DFT results

Crystal, Symmetry, System, Theory, Remark, Calculated band gap [eV]
ZnTa2O5, "Cmcm, #63", -, r2SCAN, -, 0.46
CaMg2As2, "P-3m1, #164", -, HSE06, -, 1.89
TbAuSb2, "P4/nmm, #129", -, r2SCAN, 4f levels left out, 0.00
NaLiSO4, "I-4, #82", using the NaLiSeO4 cell parameters, HSE06, -, 6.94